Computed values

According to PBE, Y3Cu2Au in P-3m1 has a cell volume V of 131.8 Å³, a number of atoms in the cell of 6 and a volume per atom of 21.97 Å³.
According to r2SCAN, Pd2Ni4Zn5Cd in I4/mmm has a cell volume V of 309.6 Å³ and a number of atoms in the cell of 24.
According to vdW-DF-cx, Ga4TeSe3 in P3m1 has a cell volume V (8 atoms) of 207.4 Å³.
According to SevenNet-0 (machine-learned potential), LaLuK2F8 in P4/mmm has a cell volume V of 388.5 Å³ and a number of formula units Z of 2.
At the r2SCAN level, Nb4MoO13 in Pmm2 shows a cell volume V of 252.5 Å³ and a number of formula units Z of 1.
At the r2SCAN+D4 level, AuBTe2 in Ibam shows a cell volume V (16 atoms) of 389.6 Å³.
According to SOGGA, hexagonal YSi2 has a cell volume V of 55.10 Å³ and a number of formula units Z of 1.
At the BEEF-vdW level, La4Mg3Ga in R-3m shows a cell volume V (hexagonal axes, 24 atoms) of 723.4 Å³ and a volume per atom of 30.14 Å³.
At the r2SCAN+D4 level, K2Ca(CO3)2 in R-3m shows a cell volume V (hexagonal axes) of 446.8 Å³, a number of formula units Z of 3 and a volume per atom of 13.54 Å³.
According to r2SCAN, Ag2PbSe3 in Cc has a cell volume V of 691.4 Å³, a number of formula units Z of 4 and a volume per atom of 28.81 Å³.
At the PET-MAD-S 1.6 (machine-learned potential) level, NaTlTe2 in I-4m2 shows a cell volume V of 255.2 Å³ and a number of atoms in the cell of 8.
According to PBEsol, LuPb in Cmcm has a cell volume V (Z = 4) of 213.3 Å³.
At the PET-OMat-S (machine-learned potential) level, Cd5SSeTe3 in Cm shows a cell volume V of 654.7 Å³ and a number of formula units Z of 2.
According to PBEsol, Y2AsTe in R3m has a cell volume V (hexagonal axes, 12 atoms) of 313.0 Å³ and a volume per atom of 26.08 Å³.
At the GFN1-xTB (tight binding) level, omega-Nb in P6/mmm shows a cell volume V of 59.33 Å³ and a number of atoms in the cell of 3.
At the rigid-ion Morse (force field) level, BaSrZr2O6 in P4/mmm shows a cell volume V of 145.8 Å³ and a number of atoms in the cell of 10.
At the r2SCAN+rVV10 level, CrTa18Nb4WS16 in Pm shows a cell volume V (Z = 1) of 718.4 Å³ and a volume per atom of 17.96 Å³.
At the r2SCAN+rVV10 level, Rb2Pa2UTe6 in C2/m shows a cell volume V of 884.4 Å³ and a number of formula units Z of 2.
At the r2SCAN+D4 level, B2 ScAl in Pm-3m shows a cell volume V (2 atoms) of 37.88 Å³.
At the r2SCAN level, Mn5Fe13Ga7Ge3 in Pmm2 shows a cell volume V of 359.8 Å³ and a number of formula units Z of 1.
At the r2SCAN level, shandite Ni3Sn2S2 shows a cell volume V (hexagonal axes) of 342.1 Å³ and a number of formula units Z of 3.
According to rev-vdW-DF2, AsSe2 in C2/m has a cell volume V (12 atoms) of 304.5 Å³ and a volume per atom of 25.37 Å³.
According to r2SCAN, PtAgCu2 in P4mm has a cell volume V of 55.36 Å³ and a number of formula units Z of 1.
At the PBEsol level, Mg3Hg2Se2Te3 in Imm2 shows a cell volume V of 627.0 Å³ and a number of formula units Z of 2.